Simulation summary

* As3 In1 Zn4 in R-3m: HSE06+SOC intrinsic carrier density at room temperature 4.9e+20 per cm³, intrinsic carrier density at 600 K 5.1e+20 per cm³, intrinsic carrier density at 900 K 5.3e+20 per cm³